First-principles data

With r2SCAN, we obtain for Ti₃Co₂Ni in P4/mmm, no. 123 a total magnetic moment of 0.00 μB/formula unit.
With HSE06, we obtain for ZnAlPS in R3m, no. 160 a total magnetic moment of 0.00 μB/formula unit.
Calculations on Rh₂WO₆ in Pbcn, no. 60 with r²SCANh yield a total magnetic moment of 0.00 μB/formula unit.
Calculations on Hf₅NbC₆ in P3̄m1, no. 164 with r2SCAN yield a total magnetic moment of 0.00 μB/formula unit.
Calculations on Mn₂RuPt₃Zn₂ in P4/mmm, no. 123 with r2SCAN yield a total magnetic moment of 0.00 μB/formula unit.
With PBEsol, we obtain for PuGe₂ in P6/mmm, no. 191 (remark: not the ground state) a total magnetic moment of 5.56 μB/formula unit.
Calculations on Ti8NiAg3 in P4/mmm with r2SCAN yield a total magnetic moment of 0.00 μB/formula unit.
With HSE06, we obtain for Bi₂O₂Te (bismuth oxytelluride) in P3̄m1, no. 164 a total magnetic moment of 0.00 μB/formula unit.
With r2SCAN, we obtain for La₅CoIn₂ in Pbam, no. 55 a total magnetic moment of 0.00 μB/formula unit.
With r²SCAN+rVV10, we obtain for TlYTe₄ in P4/nbm, no. 125 a total magnetic moment of 0.00 μB/formula unit.
Calculations on ZrNbN in P4/nmm, no. 129 with r2SCAN yield a total magnetic moment of 0.00 μB/formula unit.
With r2SCAN, we obtain for HeY₂Si₂O₇ in C2, no. 5 a total magnetic moment of 0.00 μB/formula unit.
Calculations on V2TiS5Te in P3m1 with SOGGA (remark: another spin order may be lower) yield a total magnetic moment of 1.46 μB/formula unit.
With r²SCAN+U, we obtain for BaCu2O2 in I41/amd a total magnetic moment of 0.00 μB/formula unit.
Calculations on ScTe (scandium monotelluride) in P4/nmm, no. 129 with PBEsol yield a total magnetic moment of 0.00 μB/formula unit.
With PBEsol, we obtain for CsPt3S4 in P6/mmm a total magnetic moment of 0.00 μB/formula unit.
With TASK, we obtain for HoOF in R-3m (remark: other calculations of this phase find no net moment) a total magnetic moment of 4.00 μB/formula unit.
With AM05, we obtain for Fe₆GaAl in P4/mmm, no. 123 a total magnetic moment of 13.67 μB/formula unit.
With r2SCAN, we obtain for Sn₆SiO₈ in P6₃mc, no. 186 a total magnetic moment of 0.00 μB/formula unit.
Calculations on TbTiVN₄ in Pna2₁, no. 33 with r²SCAN+rVV10 (remark: 4f moments left out) yield a total magnetic moment of 0.00 μB/formula unit.
With r²SCAN+rVV10, we obtain for Sc₂RuCd in Pm3̄m, no. 221 a total magnetic moment of 0.00 μB/formula unit.
With r2SCAN, we obtain for GdZnGa in P6₃/mmc, no. 194 a total magnetic moment of 7.43 μB/formula unit.
Calculations on Ca₃LaP₃ in R3c, no. 161 with r²SCANh yield a total magnetic moment of 0.00 μB/formula unit.
Calculations on CoWO3(SeO4) in Cm with r²SCAN+U+rVV10 yield a total magnetic moment of 0.00 μB/formula unit.
With r2SCAN, we obtain for HoBiTe₃ in R3c, no. 161 (remark: 4f moments left out) a total magnetic moment of 0.00 μB/formula unit.
With r2SCAN, we obtain for Ti3Ni4P4 in Immm a total magnetic moment of 0.00 μB/formula unit.
With optB88-vdW, we obtain for Fe₂Co₃Sn in P3̄m1, no. 164 a total magnetic moment of 9.94 μB/formula unit.
Calculations on La₂B₄O₉ in P1̄, no. 2 with HSE06 yield a total magnetic moment of 0.00 μB/formula unit.
With r2SCAN, we obtain for Cs₂Ti₃MnO₉ in C2/m, no. 12 a total magnetic moment of 0.00 μB/formula unit.